compound & symmetry & functional & result \\
\hline
Ca$_{6}$HfO$_{8}$ & Fm$\bar{3}$m & HSE & volume of the conventional unit cell 867.6 Å³; number of formula units Z 4; volume per atom 14.46 Å³ \\
MgSn3S2Se2 & R3m & HSE & volume of the conventional unit cell (hexagonal axes, 24 atoms) 589.1 Å³ \\
Bi2(SO4)3 & R-3 & r²SCAN & volume of the conventional unit cell (hexagonal axes) 1727 Å³; number of formula units Z 6; volume per atom 16.93 Å³ \\
Nb3WSe8 & Cm & r2SCAN+rVV10 & volume of the conventional unit cell (Z = 2) 526.1 Å³ \\
SnTe$_{4}$W & P3m1 & LDA & volume of the conventional unit cell (Z = 1) 160.2 Å³ \\
α-quartz SiO2 & P3121 & Vashishta (force field) & volume of the conventional unit cell 113.2 Å³; number of atoms in the cell 9 \\
Pd$_{2}$SbTe & P$\bar{6}$m2 & r²SCAN & volume of the conventional unit cell (Z = 1) 85.08 Å³; volume per atom 21.27 Å³ \\
Mg2SnTe4 & I-42m & BLYP+D3(BJ) & volume of the conventional unit cell (Z = 2) 474.6 Å³ \\
Ge$_{3}$Pd$_{7}$Si & P$\bar{6}$m2 & SevenNet-l3i5 (machine-learned potential) & volume of the conventional unit cell (11 atoms) 173.8 Å³ \\
O$_{6}$Ti$_{3}$V & Pm & GGA-PBEsol & volume of the conventional unit cell (Z = 1) 104.2 Å³ \\
Hg$_{2}$SeTe$_{3}$Zn$_{2}$ & P3m1 & HSE & volume of the conventional unit cell 245.7 Å³; number of formula units Z 1 \\
CuNi & P4/nmm & EAM (force field) & volume of the conventional unit cell 45.49 Å³; number of formula units Z 2; volume per atom 11.37 Å³ \\